Simulation summary

## AuBSe2 (I-42d)
PBEsol results
cell volume V (16 atoms): 297.3 Å³

## BaPd4Au8 (I4/mmm)
r2SCAN results
unit cell volume: 486.7 Å³
number of atoms in the cell: 26

## Mn6FeCu (Pm-3)
PET-OMat-S (machine-learned potential) results
cell volume (Z = 1): 89.23 Å³

## SnO2 (Pbca)
PBEsol results
unit cell volume: 264.5 Å³
number of formula units Z: 8

## LiMg6Ga (Amm2)
r2SCAN results
cell volume: 333.6 Å³
number of atoms in the cell: 16

## ScHf4N5 (I4/m)
r2SCAN results
conventional cell volume: 230.4 Å³
number of formula units Z: 2

## Cu7AgCd4 (Amm2)
PBE results
volume of the conventional unit cell: 373.9 Å³
number of atoms in the cell: 24

## As2GaAl2N5 (R3m)
LDA results
unit cell volume (hexagonal axes): 377.2 Å³
number of atoms in the cell: 30

## LaTi2AlO6 (Pmn2_1)
MACE-MPA-0 (machine-learned potential) results
unit cell volume (Z = 2): 224.5 Å³

## Cs3TaO4 (Pnma)
r2SCAN results
volume of the unit cell: 800.6 Å³
number of atoms in the cell: 32

## ScPd4ZnIn2 (Immm)
MACE-MPA-0 (machine-learned potential) results
remark: doubtful: it relaxed to a cell whose proportions differ from the given one's by over 8%
conventional cell volume (32 atoms): 545.5 Å³

## baddeleyite-type NbNO (P2_1/c)
MACE-MPA-0 (machine-learned potential) results
unit-cell volume: 133.7 Å³
number of formula units Z: 4

## Ba2IrGe (R3m)
r²SCAN+rVV10 results
unit-cell volume (hexagonal axes, 12 atoms): 437.8 Å³
volume per atom: 36.48 Å³

## Cu2HPSe4 (P1)
PBEsol results
cell volume V: 152.4 Å³
number of formula units Z: 1

## Zr3Ag5 (P4/mmm)
PET-MAD-S 1.6 (machine-learned potential) results
remark: doubtful: it relaxed to a cell whose proportions differ from the given one's by over 8%
cell volume V: 156.5 Å³
number of formula units Z: 1
volume per atom: 19.56 Å³

## TiVGe2Si2 (F222)
r2SCAN results
unit cell volume: 339.7 Å³
number of atoms in the cell: 24

## Na9U3Si4O20F2 (P2/m)
r²SCAN+U results
unit cell volume (38 atoms): 510.0 Å³

## As2S3 (Pnma)
LDA results
unit cell volume (Z = 4): 397.3 Å³

## AgInSnO4 (Pmc2_1)
PBE results
cell volume (Z = 2): 192.6 Å³
volume per atom: 13.76 Å³

## 1T-NbS2
r²SCAN+rVV10 results
cell volume (Z = 1): 58.54 Å³
volume per atom: 19.51 Å³

## MgIBr (P3m1)
r²SCAN+rVV10 results
unit cell volume (Z = 1): 91.14 Å³

## Hf3Zr2Bi2 (C2/m)
r2SCAN results
volume of the conventional unit cell: 330.3 Å³
number of atoms in the cell: 14

## Co3Pd (R-3m)
PET-OMat-S (machine-learned potential) results
unit-cell volume (hexagonal axes, Z = 3): 146.1 Å³

## BaRuOsO6 (P312)
r2SCAN results
volume of the unit cell: 135.7 Å³
number of atoms in the cell: 9